DFT results

When a (312̄)-oriented Y₄N₂Te₂S surface [C2/m, no. 12] is calculated with r²SCAN+rVV10, the surface energy σ is 0.8 J/m2.
We ran DFT-r2SCAN on Mg6NiAg2 [P-62m] and found that its plasma frequency is 5.78 eV, its Fermi velocity vF (rms) is 7.79 ×10⁵ m/s, its bulk resistivity × electron mean free path is 12.2 ×10⁻¹⁶ Ω m², its smallest principal plasma frequency is 5.05 eV, its Drude plasma energy (maximum over directions) is 6.11 eV and its figure of merit ρλ along the optimal transport axis is 11.6 ×10⁻¹⁶ Ω m².
When Co on In's site in In2Te2Se [Cc] (site 4a at 0.05 0.26 0.51, in the growth that favours it most) is calculated with r²SCAN+rVV10 with HSE06 band edges, the formation energy for EF in the middle of the band gap is 0.73 eV.
We ran DFT-r2SCAN on V₄MnRu [P4/mmm, no. 123] and found that its volume-normalized absorption cross section of a small nanosphere in water (400–700 nm) is 8.0 μm²/μm³ and its volume-normalized absorption cross section of a small nanosphere in water (700–1350 nm) is 3.6 μm²/μm³.
When BaYCuTe₃ [P2₁/m, no. 11] is calculated with r²SCAN+rVV10, the bulk-to-shear modulus ratio is 1.83, the longitudinal wave speed cL is 3.43 km s⁻¹, the transverse sound velocity is 1.92 km s⁻¹, the mean sound velocity vm is 2.14 km s⁻¹, the Debye temperature TD is 200 K and the theoretical minimum κL is 0.40 W/m·K.
We ran DFT-r2SCAN on SrIrF6 [Fm-3m] and found that its Ir 5d PDOS per atom integrated over occupied states is 6.4, its occupied Ir 5d band center relative to the valence band maximum is -3.27 eV, its F 2p PDOS per atom integrated over occupied states is 5.6 and its occupied F 2p band center relative to the valence band maximum is -4.57 eV.
When Ni₆O₇ [P1̄, no. 2] is calculated with r²SCAN+U (remark: the magnetic order is undecided), the maximum local moment m_max is 1.59 μB, the net magnetization is 0.00 T, the Fermi-level spin polarization magnitude is 0.00 % and the FM stabilisation energy against the most favourable competing order is -3 meV per magnetic atom.
When an Y atom occupying a Cd lattice site in AgCd₂InSe₄ [I4̄2m, no. 121] (at the defect's most favorable μ limit) is calculated with r²SCAN+rVV10 with HSE06 band edges, the formation energy for EF in the middle of the band gap is 0.88 eV.
When P41212 SiO2(001) on Fd-3m C(100) is calculated with r²SCAN+rVV10, the interface separation energy is 3.28 J/m2, the shortest nearest-neighbour distance across the interface is 1.40 Å and the interfacial dipole is 1.15 eV.
We ran DFT-r2SCAN on NbO(PO4) [Cc] and found that its low-frequency dielectric constant is 12.
We ran r²SCAN+U on Ca₄Ti₄O₁₁ [P1, no. 1] and found that its calcium phonon band centre is 200 cm⁻¹, its titanium phonon band centre is 300 cm⁻¹ and its oxygen phonon band centre is 397 cm⁻¹.
We ran DFT-r2SCAN on CoNiZn₂ [Cmmm, no. 65] and found that its mean atomic volume is 12 A^3/atom.